r2SCAN run on YNiP2 (P4/nmm) finished: D(E_F) = 0.71 per eV per atom
r2SCAN run on LiPuN2 (I4_1/amd) finished: λ_dip (reflectance) = 640 nm, dip reflectivity R_dip = 25 %
r2SCAN run on YNi3Cu9 (C2/m) finished: nearest-neighbour Ni–Cu distance = 2.38 Å, smallest copper–copper separation d_min = 2.39 Å, nearest-neighbour Y–Cu distance = 2.92 Å
r2SCAN run on Ba2Pt2In (C2/c) finished: Ba 5d partial density of states at the Fermi level per eV per Ba atom = 0.28, Pt 5d partial density of states at the Fermi level per eV per Pt atom = 0.14, In 5s partial density of states at the Fermi level per eV per In atom = 0.023, In 5p partial density of states at the Fermi level per eV per In atom = 0.46
r2SCAN run on verbeekite (PdSe2) finished: vibrational Helmholtz energy A_vib at 50 K = 28 meV per atom, vibrational Helmholtz energy A_vib at 100 K = 23 meV per atom, vibrational Helmholtz energy A_vib at 200 K = 2 meV per atom, vibrational Helmholtz energy A_vib at 298 K = -29 meV per atom, vibrational Helmholtz energy A_vib at 600 K = -171 meV per atom, vibrational Helmholtz energy A_vib at 1000 K = -418 meV per atom
r2SCAN+rVV10 run on a-Al19.7Lu8Hf6.8Si3.4O62 (remark: a learned potential made the glass; this method failed its lab check; its conductivities tend to be low) finished: Allen-Feldman thermal conductivity at 100 K = 0.362 W m-1 K-1, Allen-Feldman thermal conductivity at 150 K = 0.533 W m-1 K-1, Allen-Feldman thermal conductivity at 200 K = 0.666 W m-1 K-1, Allen-Feldman thermal conductivity at 250 K = 0.766 W m-1 K-1, Allen-Feldman thermal conductivity at 400 K = 0.934 W m-1 K-1, Allen-Feldman thermal conductivity at 500 K = 0.989 W m-1 K-1
HSE06 run on Sn4GeTe4Se (R3m) finished: calculated minimum direct band gap = 0.45 eV
r2SCAN shifted to the HSE06 gap run on AgScF5 (Immm) finished: direct absorption onset at α = 1 μm⁻¹ = 3.02 eV, calculated onset–gap separation (E_onset − E_gap) = 0.16 eV, direct absorption onset at α = 10 μm⁻¹ = 3.26 eV, absorption coefficient at 589 nm from direct transitions = 0.00 per μm, theoretical maximum power conversion efficiency of a 0.5 μm thick solar cell from direct absorption = 3.7 %
mBJ run on MgSO4 (I-4), ε_[001] = +1%, uniaxial finished: calculated band gap = 10.30 eV
HSE06 + SOC run on junction between In0.5625Ga0.4375As0.125P0.875 and Al0.75Ga0.25As0.6875P0.3125, (110) orientation, at the in-plane lattice constant of GaAs finished: conduction band offset ΔE_c (positive if lower in In0.5625Ga0.4375As0.125P0.875) = 0.082 eV, valence band offset ΔE_v (positive if lower in Al0.75Ga0.25As0.6875P0.3125) = 0.194 eV, calculated bandgap of In0.5625Ga0.4375As0.125P0.875 = 1.696 eV, calculated bandgap of Al0.75Ga0.25As0.6875P0.3125 = 1.971 eV
HSE06 run on γ-Si3N4 finished: calculated band gap = 4.76 eV; vs measured: band gap 5.05 eV (γ, spinel, direct)
r2SCAN+rVV10 run on C12H14N4NiO6 (P-1) finished: E_f = -0.42 eV per atom
HSE06 run on InGeO3 (P-31m), N on the O site (NO) finished: (0/-1) CTL above the VBM = 1.78 eV, (0/-1) CTL below the CBM = 0.96 eV
HSE06 run on cubic Y2O3, Si-O pair (Si_Y–O_i) finished: (+1/-1) CTL above the VBM = 1.79 eV, (+1/-1) CTL below the CBM = 3.87 eV, (-1/-3) CTL above the VBM = 5.27 eV, (-1/-3) CTL below the CBM = 0.39 eV
r2SCAN+rVV10 run on V7Te12 (C2/m) finished: elastic stiffness C46 = -0.7 GPa
r2SCAN+rVV10 run on CsNdHgSe3 (Cmcm) finished: specific isochoric heat capacity c_v at T = 298 K = 0.204 J/g·K